{"compound": "titanium sulfide (TiS₂)", "space_group": "P-3m1", "method": "rev-vdW-DF2", "cell volume V [Å³]": 55.83, "number of atoms in the cell": 3}
{"compound": "strontium magnesium silver arsenide (Sr₃Mg₂Ag₂As₄)", "space_group": "P-3m1", "method": "DFT-PBEsol", "cell volume V (11 atoms) [Å³]": 268.8}
{"compound": "silver indium selenide (AgInSe)", "space_group": "P4/nmm", "method": "r2SCAN+rVV10", "cell volume V [Å³]": 146.3, "number of atoms in the cell": 6}
{"compound": "Lu₆P₃As₂Bi", "space_group": "C2/m", "method": "DFT-PBEsol", "cell volume V (Z = 2) [Å³]": 533.1}
{"compound": "MnPb₂ intermetallic", "space_group": "I4/mcm", "method": "DFT-PBEsol", "remark": "not the ground state", "cell volume V [Å³]": 268.6, "number of formula units Z": 4, "volume per atom [Å³]": 22.38}
{"compound": "thorium tin oxide (Th₂SnO₅)", "space_group": "P4/nmm", "method": "DFT-r2SCAN", "cell volume V [Å³]": 250.2, "number of atoms in the cell": 16}
{"compound": "In3ScAl2Sb6", "space_group": "Pmm2", "method": "SevenNet-0 (machine-learned potential)", "cell volume V [Å³]": 412.2, "number of formula units Z": 1}
{"compound": "87R-SiC", "space_group": "R3m", "method": "MACE-MPA-0 (machine-learned potential)", "cell volume V (hexagonal axes) [Å³]": 1839, "number of atoms in the cell": 174}
{"compound": "nickel aluminum silicide (Ni₈AlSi₂)", "space_group": "Immm", "method": "DFT-r2SCAN", "cell volume V [Å³]": 242.0, "number of atoms in the cell": 22}
{"compound": "barium scandium tin telluride (BaSc₈Sn₂Te₈)", "space_group": "Pmma", "method": "DFT-r2SCAN", "cell volume V (Z = 2) [Å³]": 1117}
{"compound": "molybdenum phosphide (MoP)", "space_group": "P-6m2", "method": "DFT-PBE", "cell volume V [Å³]": 29.08, "number of atoms in the cell": 2}
{"compound": "BC8 Sn", "method": "DFT-PBEsol", "cell volume V (16 atoms) [Å³]": 498.7}
{"compound": "RbTl(SeH)₂", "space_group": "I4/m", "method": "r2SCAN+rVV10", "cell volume V [Å³]": 557.0, "number of atoms in the cell": 24, "volume per atom [Å³]": 23.21}
{"compound": "barium strontium zirconium oxide (BaSrZr₂O₆)", "space_group": "P4/mmm", "method": "DFT-PBEsol", "remark": "doubtful", "cell volume V [Å³]": 143.2, "number of formula units Z": 1}
{"compound": "Sc6O5F8", "space_group": "Cm", "method": "r2SCAN+rVV10", "cell volume V [Å³]": 615.2, "number of formula units Z": 2}
{"compound": "Mg₃Au₂In intermetallic", "space_group": "P4/mmm", "method": "DFT-r2SCAN", "cell volume V [Å³]": 115.3, "number of formula units Z": 1, "volume per atom [Å³]": 19.22}
{"compound": "Tl₂Se₃Cl₂", "space_group": "C2", "method": "r2SCAN+rVV10", "cell volume V [Å³]": 409.4, "number of formula units Z": 2}
{"compound": "titanium gallium nitride (Ti₆GaN)", "space_group": "R-3", "method": "PET-MAD-S 1.6 (machine-learned potential)", "cell volume V (hexagonal axes) [Å³]": 367.4, "number of formula units Z": 3}
{"compound": "CoNi₅ intermetallic", "space_group": "Amm2", "method": "DFT-r2SCAN", "cell volume V [Å³]": 126.5, "number of formula units Z": 2}
{"compound": "KCuVF7", "space_group": "C2/c", "method": "r2SCAN+U", "cell volume V (Z = 4) [Å³]": 574.0}
{"compound": "CaMg2AgSi", "space_group": "I4mm", "method": "DFT-r2SCAN", "cell volume V (10 atoms) [Å³]": 221.4}
{"compound": "Ca₇PtGa₁₆Se₁₆S₁₆", "space_group": "P2", "method": "DFT-PBEsol", "cell volume V (Z = 1) [Å³]": 1285}
{"compound": "iron phosphide (FeP₄)", "space_group": "C2/c", "method": "DFT-PBE", "cell volume V [Å³]": 293.6, "number of formula units Z": 4, "volume per atom [Å³]": 14.68}
{"compound": "Co₅Ni intermetallic", "space_group": "Cmmm", "method": "DFT-PBEsol", "cell volume V (12 atoms) [Å³]": 124.3}